Computed values

## Zr$_{2}$ON$_{2}$ (P1, no. 1), point defect O$_{\mathrm{i}}$, in the growth that favours it most
r2SCAN with HSE06 band edges results
remark: further charges may be stable
formation energy with Fermi level in mid gap: 2.35 eV

## Ru$_{3}$CoCa$_{2}$Si$_{4}$ (P$\bar{4}$m2, no. 115)
r2SCAN results
formation energy: -0.71 eV per atom

## ordered Hf$_{0.5}$Zr$_{0.5}$O$_{2}$ (Pc, no. 7), F$_{\mathrm{O}}$-Ga$_{\mathrm{Hf}}$ associate, an ordered alloy
r2SCAN results
remark: the host may rearrange around F_O–Ga_Hf(-2)
metastable transition level above valence band (-1/-2): 3.99 eV

## monoclinic zirconium dioxide (P2$_{1}$/c, no. 14), Hf$_{\mathrm{Zr}}$-N$_{\mathrm{O}}$ associate
PBE0 results
remark: Hf_Zr–N_O(+5) may not be converged
transition level above valence band (+5/+4): 1.22 eV

## Sn$_{4}$Cu$_{3}$O$_{12}$ (Im$\bar{3}$, no. 204)
r2SCAN results
electrons per atom (filled shells, Cu 3d): 9.1
band centre from the Fermi level (filled shells, Cu 3d): -3.37 eV
electrons per atom (filled shells, Sn 5s): 0.6
band centre from the Fermi level (filled shells, Sn 5s): -7.87 eV
electrons per atom (filled shells, Sn 5p): 0.9
band centre from the Fermi level (filled shells, Sn 5p): -5.24 eV

## tungsten sulfoselenide (P$\bar{6}$m2, no. 187)
r2SCAN+rVV10 and r2SCAN results
strongest infrared line: 252 cm-1
strongest infrared line's intensity: 15.0 km/mol
total infrared intensity: 21.1 km/mol
highest polar longitudinal frequency: 429 cm-1

## La6RhAu2C (P21/c)
r2SCAN results
formation energy: -0.58 eV per atom

## ScYRb$_{2}$Se$_{4}$ (P2/m, no. 10)
r2SCAN+rVV10 results
hole mass (along a): 0.47 m_e
hole mass (along b): 0.50 m_e
hole mass (normal to the ab plane): 3.6 m_e

## LiCaNpO5 (C2/c)
r2SCAN results
formation energy: -2.81 eV per atom

## CrBaSe$_{3}$ (C222$_{1}$, no. 20)
r2SCAN+rVV10 results
magnetic moment: 0.00 μB per atom

## Ca3CoN3 (P63/m)
r2SCAN results
computed least direct gap: 0.90 eV

## ordered Ga$_{0.2}$Al$_{0.8}$P (I$\bar{4}$, no. 82), -0.8% biaxial strain in the (001) plane
r2SCAN results
remark: without LO-TO splitting
highest zone-center phonon: 447 cm⁻¹

## Pt$_{2}$YGeSi (P4/nmm, no. 129)
r2SCAN results
absorption of a small sphere in water (400 to 700 nm): 19 μm²/μm³
absorption of a small sphere in water (700 to 1350 nm): 8.1 μm²/μm³

## Ba$_{3}$Si$_{5}$ (P$\bar{6}$2m, no. 189)
PBEsol results
density of states within about 0.2 eV of the Fermi level: 0.361 states/eV per atom
shear modulus (Hill average): 32.54 GPa
Young's modulus (Hill average): 78.46 GPa
elastic constant C11: 91.34 GPa
elastic constant C12: 22.60 GPa
elastic constant C13: 25.26 GPa

## Cu$_{6}$Au$_{5}$Pt(001) surface (Immm, no. 71), 11.8 Å film
EAM (force field) results
surface energy: 1.29 J/m²

## MnFe5Ga6 (Immm)
HSE03 results
remark: not the ground state
density of states within about 0.4 eV of the Fermi level: 0.251 states/eV per atom
spin polarisation near the Fermi level: -10.74 %
largest spin moment on one atom: 3.598 μB

## K3Mn2I8 (R-3m)
r2SCAN+U+rVV10 results
sizes of spin moments (with spin-orbit coupling, Mn): 4.39 μB
net spin moment (with spin-orbit coupling): 9.04 μB per formula unit

## AuFr$_{2}$Br (R$\bar{3}$m, no. 166)
r2SCAN+rVV10 results
hole mass (in the ab plane): 2.3 m_e
hole mass (along c): 6.2 m_e

## HfIrCu (Cmcm)
r2SCAN results
shear modulus: 68.1 GPa
Young's modulus: 183 GPa
Poisson ratio: 0.34
density: 15 g/cm³
hydrostatic bulk modulus: 196 GPa
universal anisotropy index: 0.15

## AuCs$_{5}$O$_{2}$Te (P4/mmm, no. 123), -0.75% uniaxial strain along [001]
HSE06 results
mean transverse strain: 0.239 %

## Fm-3m Al(110) on I4/mmm La2O2Te(103)
r2SCAN+rVV10 with HSE06 band edges results
remark: this method failed a lab check: a barrier's change between two metals on one substrate
electron barrier: 0.902 eV
hole barrier: 1.72 eV

## amorphous Ge$_{36}$P$_{11}$Se$_{53}$
r2SCAN+rVV10 results
remark: a learned potential made the glass; this method failed its lab check; its conductivities tend to be low
Allen-Feldman thermal conductivity at 300 K: 0.170 W/(m K)
thermal diffusivity at 300 K: 0.122 mm²/s

## SnInIBr$_{2}$ (C2/m, no. 12)
BEEF-vdW results
volume: 41.7 Å³ per atom

## LiNbRhGa (F-43m)
MACE-MPA-0 (machine-learned potential) results
shear modulus (Hill average): 88.10 GPa
Young's modulus (Hill average): 226.6 GPa
elastic constant C11: 254.1 GPa
elastic constant C12: 137.5 GPa
elastic constant C44: 116.2 GPa
Poisson's ratio (Hill average): 0.286

## SrZr$_{x}$Hf$_{1-x}$O$_{3}$ (x = 0.75) (Pnma, no. 62), randomly mixed alloy
HSE06 results
computed band gap with spin-orbit coupling: 5.51 eV
computed least direct gap: 5.53 eV

## Cu$_{2}$OF$_{2}$ (Ibam, no. 72)
r2SCAN results
magnetisation: 0.42 T
spin polarisation at Fermi level: -100 %

## La2Ni3PdP4 (P-4m2)
r2SCAN results
mean interband ε2 from 800 to 2500 nm: 30

## zinc selenite (C2/m, no. 12)
r2SCAN+rVV10 results
energy above hull: 52 meV/atom
cohesive energy: 3.77 eV/atom
density: 4.71 g/cm³
lab value: ZnSeO3 (β): density 4.71 g/cm³

## AgY$_{4}$ (I4/mmm, no. 139), point defect v$_{\mathrm{Y}}^{0}$ (4-fold site), 25-atom cell, Ag-rich
r2SCAN results
formation energy: 1.61 eV

## V$_{2}$Cu$_{2}$CaO$_{8}$ (P2$_{1}$/c, no. 14)
r2SCAN+U results
nearest neighbours (V–O): 1.68 Å
nearest neighbours (Cu–O): 1.91 Å
nearest neighbours (Ca–O): 2.29 Å

## pyrite-type rhodium dioxide
r2SCAN results
interband ε2 (0.5 eV): 28
interband ε2 (0.75 eV): 16
interband ε2 (1 eV): 17
interband ε2 (1.25 eV): 16
interband ε2 (1.5 eV): 10
interband ε2 (2 eV): 5.9

## ilmenite-type TlSbO$_{3}$
r2SCAN+rVV10 results
shear modulus: 26.0 GPa
Young's modulus: 65.0 GPa
Poisson ratio: 0.25
density: 7.21 g/cm³
hydrostatic bulk modulus: 25.7 GPa
universal anisotropy index: 3.7